First-principles data

r2SCAN with HSE06 band edges gives a V_Sn center in SrCaSn (Pnma) (remark: further charges may be stable) a (2+/1+) CTL above the VBM of 0.39 eV and a (2+/1+) CTL below the CBM of 0.28 eV.